DFT results

[DFT (LDA)] monoclinic Ni2 Si3 Sn1 Sr2 in Cm: density of states within about 0.4 eV of the Fermi level = 0.462 states/eV per atom
[HSE12s] orthorhombic Al1 Se1 Zr3 in Cmcm: density of states within about 0.4 eV of the Fermi level = 0.451 states/eV per atom